Calculated properties

formula; symmetry; theory; remark; result
Sc5MoS9; R3, No. 146; DFT (r2SCAN); -; unit-cell volume (hexagonal axes, Z = 12) 3715 Å³
La2STe2; Cmc2_1, No. 36; DFT (r2SCAN); -; unit-cell volume (Z = 4) 674.8 Å³
Cu2HgSiS4; Pmn2_1, No. 31; DFT (r2SCAN); -; unit cell volume (16 atoms) 307.5 Å³
CaPdIn6; P4/mmm, No. 123; DFT (r2SCAN); -; "volume of the conventional unit cell 202.2 Å³; number of formula units Z 1; volume per atom 25.28 Å³"
Fe2CoNiGe8; Immm, No. 71; DFT (PBEsol); -; unit cell volume (Z = 2) 394.4 Å³
HfTiN; Cmmm, No. 65; DFT (PBEsol); -; "unit cell volume (Z = 4) 162.5 Å³; volume per atom 13.54 Å³"
Nb3CuFe2; P4/mmm, No. 123; DFT (PBEsol); doubtful: it relaxed to a cell whose proportions differ from the given one's by over 8%; "unit cell volume 85.13 Å³; number of formula units Z 1; volume per atom 14.19 Å³"
BaAu2P4; I4/mmm, No. 139; vdW-DF-cx; -; "volume of the unit cell 305.7 Å³; number of atoms in the cell 14; volume per atom 21.83 Å³"
Be2GeTiP4; I-4, No. 82; MACE-MPA-0 (machine-learned potential); -; "volume of the conventional unit cell (Z = 2) 296.9 Å³; volume per atom 18.56 Å³"
PtNi2CuGa4; P4mm; DFT (PBEsol); -; unit cell volume (8 atoms) 103.4 Å³
Ru3Pt; P-6m2, No. 187; DFT (LDA); -; unit cell volume (Z = 2) 108.3 Å³
Ti3PO2; Cmcm, No. 63; DFT (PBE); -; cell volume (24 atoms) 284.4 Å³
MoAu2; Cmcm, No. 63; PET-OMat-S (machine-learned potential); -; cell volume V (12 atoms) 203.2 Å³
Y6SnSe3S2; C2/m, No. 12; DFT (r2SCAN); -; unit-cell volume (24 atoms) 579.6 Å³
Ru2CoAl3; P4/mmm, No. 123; DFT (PBEsol); -; volume of the conventional unit cell (6 atoms) 75.66 Å³
Sc2NiSi; Amm2, No. 38; DFT (r2SCAN); -; conventional cell volume (Z = 2) 139.6 Å³
MnAl2O4 spinel; Fd-3m; DFT (r2SCAN); -; "unit cell volume 550.5 Å³; number of formula units Z 8"
Fe2As; P4/nmm, No. 129; rVV10; -; cell volume V (Z = 2) 79.68 Å³
Sn2CP4; Aea2, No. 41; vdW-DF2; -; "volume of the conventional unit cell 809.2 Å³; number of formula units Z 4; volume per atom 28.90 Å³"
BaLaCo2O6; P4_2/mmc, No. 131; DFT (r2SCAN); -; "conventional cell volume (20 atoms) 232.8 Å³; volume per atom 11.64 Å³"
GeSi2; I4_1/amd, No. 141; PET-OMat-S (machine-learned potential); -; "cell volume (Z = 4) 256.5 Å³; volume per atom 21.38 Å³"
In3SbTe2; P-3m1, No. 164; r²SCAN+rVV10; -; unit cell volume (Z = 1) 172.9 Å³
ScAgS2; R-3m, No. 166; PET-OMAD-S (machine-learned potential); -; "volume of the unit cell (hexagonal axes) 266.8 Å³; number of formula units Z 3; volume per atom 22.23 Å³"
La7Rh3; P6_3mc, No. 186; DFT (r2SCAN); -; "unit cell volume 588.1 Å³; number of atoms in the cell 20"
NaSc7HfTiN10; R3m, No. 160; DFT (LDA); -; "cell volume (hexagonal axes) 659.4 Å³; number of atoms in the cell 60"
CaI2; P-3m1, No. 164; r²SCANh; -; cell volume V (Z = 1) 128.3 Å³
ilmenite-type KSbO3; -; DFT (PBEsol); -; cell volume (hexagonal axes, Z = 6) 459.8 Å³
ThPS; P4/nmm, No. 129; DFT (r2SCAN); -; "volume of the unit cell 129.8 Å³; number of atoms in the cell 6"
Sn3C3Si2; P3m1, No. 156; DFT (PBE); -; "cell volume V 133.1 Å³; number of atoms in the cell 8"
SrCaNiWO6; Pc, No. 7; r²SCAN+U; -; "cell volume (Z = 2) 238.6 Å³; volume per atom 11.93 Å³"
NiCoO3; R3, No. 146; r²SCANh; -; "cell volume (hexagonal axes, Z = 6) 258.3 Å³; volume per atom 8.610 Å³"
alpha-Co; P6_3/mmc, No. 194; DFT (r2SCAN); -; "volume of the conventional unit cell 21.28 Å³; number of atoms in the cell 2; volume per atom 10.64 Å³"